First-principles data

Q: What does DFT-r2SCAN give for Ge2PdSiSr(001) [No. 107] (top layer Pd, then 2 Ge)?
A: The work function is 4.51 eV.

Task: estimate the DFT-r2SCAN result for Al3Ca2Cu2(20-1) [No. 12] (top layer half a plane of Ca, then Al).
Answer: work function 2.35 eV

Task: estimate the r²SCAN+rVV10 result for the (201) surface of In2Ga [C2/m].
Answer: work function 4.02 eV

Task: estimate the DFT-PBEsol result for Co2Fe3(110) [No. 123] (7.9 Å film).
Answer: work function 4.97 eV

Task: estimate the DFT-r2SCAN result for Al3Ge2PtY3(10-10) [No. 189] (12.0 Å film).
Answer: work function 3.01 eV

Q: What does DFT-r2SCAN give for the (010) surface of Zr3SiC [Cmcm] (ending in 2 Zr over Zr)?
A: The work function is 3.61 eV.

Q: What does DFT-r2SCAN give for BiNi2Y5(110) [No. 140] (top layer 2 Y, then Ni)?
A: The work function is 3.01 eV.

Task: estimate the DFT-r2SCAN result for the (110) surface of BiIrS [P213] (ending in S over Ir).
Answer: work function 4.94 eV

Task: estimate the DFT-r2SCAN result for the (0001) surface of TiTaAuN [P-3m1].
Answer: work function 4.21 eV

Task: estimate the DFT-r2SCAN result for CGaTaTi(10-11) [No. 186] (top layer Ta, then C).
Answer: work function 3.81 eV

Task: estimate the DFT-r2SCAN result for the (10-10) surface of TbCo3B2 [P6/mmm] (ending in B over 2 Co).
Answer: work function 5.34 eV

Q: What does DFT (LDA) give for BaFe2O6Sr2(101) [No. 139] (7.6 Å film) (remark: not the ground state)?
A: The work function is 3.34 eV.